Calculated properties

Formula, Functional, Remark, Result
Ru(0001)/fluorite-type CaF2(110), r²SCAN+rVV10, this method failed a lab check: a work of adhesion's change between two substrates, work of separation 0.58 J m-2; work of adhesion (capped at twice the metal surface energy) 0.58 J m-2; angle of contact 145 °
film of hexagonal GaN(10-10) on rhombohedral Ba2BiSbO6(10-11), r²SCAN+rVV10, -, work of separation 1.61 J m-2; shortest nearest-neighbour distance across the interface 1.90 angstrom; interfacial dipole 2.33 eV
film of rhombohedral NaN3(01-12) on tetragonal Zr3GeO8(001), r²SCAN+rVV10, -, work of separation 0.69 J m-2; shortest nearest-neighbour distance across the interface 2.25 angstrom; interfacial dipole -1.64 eV
film of cubic SrO(100) on tetragonal Ba2ZrO4(001), r²SCAN+rVV10, -, work of separation 0.58 J m-2; shortest nearest-neighbour distance across the interface 2.59 angstrom; interfacial dipole 0.41 eV
F-43m CdSe(110) on P-3m1 SrMg2Bi2(0001), r²SCAN+rVV10, -, work of separation 0.70 J m-2; shortest nearest-neighbour distance across the interface 2.52 angstrom; interfacial dipole 1.28 eV
film of orthorhombic Ba3GeO(010) on hexagonal ZnO(11-20), r²SCAN+rVV10, -, work of separation 1.27 J m-2; shortest nearest-neighbour distance across the interface 1.93 angstrom
film of hexagonal TaB2(10-12) on orthorhombic YBO3(100), r²SCAN+rVV10, this method failed a lab check: work of separation, work of separation 2.39 J m-2
"film of cubic Li(110) on cubic ZrRh3(100), coincidence cell 4", r²SCAN+rVV10, -, work of separation 2.97 J m-2; shortest nearest-neighbour distance across the interface 2.53 angstrom; CPD -1.54 eV